{"formula": "ordered YSi1.5Ge1.5", "sg": "C2/m, #12", "case": "2 + 2 superlattice", "xc": "AM05", "density of electronic states g(E) within roughly 0.4 eV on either side of the Fermi level [states/eV per atom]": 0.354}
{"formula": "filled skutterudite PrRu4As12", "xc": "MS0", "density of electronic states g(E) within roughly 0.4 eV on either side of the Fermi level [states/eV per atom]": 0.481, "near-EF spin polarization [%]": 48.96, "largest atomic spin magnetic moment [Bohr magnetons]": 2.044}